CaZn2As2 in P-3m1 was studied in PET-OMAD-S (machine-learned potential), where its absolute entropy at 298.15 K equals 179.70 J/(mol K).
Within DFT (PBEsol), EuGe2-type BaSi2 is found to have an absolute entropy at 298.15 K of 95.85 J/(mol K).
Within r2SCAN meta-GGA, ordered AlAs0.5Sb0.5 in R3m is found to have an absolute entropy at 298.15 K of 58.54 J/(mol K).
Within PET-OMAD-S (machine-learned potential), Sc2YN3 in P-3m1 is found to have an absolute entropy at 298.15 K of 102.42 J/(mol K).
Within PET-OMAD-S (machine-learned potential), TlInS2 in R3m is found to have an absolute entropy at 298.15 K of 163.88 J/(mol K).
In the lab, CaO (cubic, Fm-3m) shows a standard entropy of 40 J/(mol K). CaO in P63/mmc was studied in r2SCAN meta-GGA, where its absolute entropy at 298.15 K equals 39.46 J/(mol K).
When Pd (Fm-3m) is measured, the standard entropy is 37.57 J/(mol K) (298.15 K). Within r2SCAN meta-GGA, hcp Pd is found to have an absolute entropy at 298.15 K of 38.99 J/(mol K).
Ca2NF in R-3m was studied in DFT (PBEsol), where its absolute entropy at 298.15 K equals 96.16 J/(mol K).
CaAuP in P63/mmc was studied in r2SCAN meta-GGA, where its absolute entropy at 298.15 K equals 110.04 J/(mol K).
Pt2SSe in P-4m2 was studied in r2SCAN meta-GGA, where its absolute entropy at 298.15 K equals 125.56 J/(mol K).
K2PdCl4 in P4/mmm was studied in r2SCAN meta-GGA, where its absolute entropy at 298.15 K equals 267.33 J/(mol K).
Ta2Sn in I4/mmm was studied in DFT (PBEsol), where its absolute entropy at 298.15 K equals 111.60 J/(mol K).
Ga4PAs2Sb in R3m was studied in PET-OMAD-S (machine-learned potential), where its absolute entropy at 298.15 K equals 265.92 J/(mol K).
Within DFT (PBEsol), ordered Ga0.5Al0.5P in P3m1 is found to have an absolute entropy at 298.15 K of 48.04 J/(mol K).
ordered Zr0.5Ti0.5N in P-6m2 was studied in DFT (PBEsol), where its absolute entropy at 298.15 K equals 31.18 J/(mol K).
Ti2N2S in P-3m1 was studied in PET-OMAD-S (machine-learned potential), where its absolute entropy at 298.15 K equals 84.90 J/(mol K).
Ba2CaWO6 in I4/m was studied in PET-OMAD-S (machine-learned potential), where its absolute entropy at 298.15 K equals 260.2 J/(mol K).
HfZrCB in P4/mmm was studied in PET-OMAD-S (machine-learned potential), where its absolute entropy at 298.15 K equals 79.12 J/(mol K).
InPO4 in I41/amd was studied in PET-OMAD-S (machine-learned potential), where its absolute entropy at 298.15 K equals 102.12 J/(mol K).
Sc2SbTe in P4/mmm was studied in PET-OMAD-S (machine-learned potential), where its absolute entropy at 298.15 K equals 142.92 J/(mol K).
NiAs-type ScTe in P63/mmc was studied in PET-OMAD-S (machine-learned potential), where its absolute entropy at 298.15 K equals 74.68 J/(mol K).
Ba2CaS3 in P-3m1 was studied in r2SCAN meta-GGA, where its absolute entropy at 298.15 K equals 215.52 J/(mol K).
Within DFT (PBEsol), MgPb2SSe2 in P-3m1 is found to have an absolute entropy at 298.15 K of 257.70 J/(mol K).
ZrMoN2 in P-6m2 was studied in DFT (PBEsol), where its absolute entropy at 298.15 K equals 76.44 J/(mol K).